Simulation summary

FeCuAsI (space group P2_1/c) | r2SCAN+rVV10 | formation energy -0.11 eV/atom
chalcopyrite CuAlS2 (space group I-42d) | HSE06+D3 | formation energy -0.97 eV/atom
Sc6RuTe2 (space group P-62m) | DFT-r2SCAN | formation energy -0.79 eV/atom
MgAl2TiO6 (space group P-3m1) | DFT-r2SCAN | formation energy -3.10 eV/atom